Computed values

formula  symmetry  functional  absorption threshold for vertical transitions at α = 1 μm⁻¹ [eV]  calculated E_onset − E_g [eV]  absorption threshold for vertical transitions at α = 10 μm⁻¹ [eV]  absorption coefficient at 589 nm from direct transitions [per μm]  ideal solar cell efficiency for a 0.5 μm thick absorber with direct absorption only [%]
BaSr2F6  I4/mmm  r2SCAN shifted to the HSE06 gap  8.83  0.17  9.83  0.00  0.0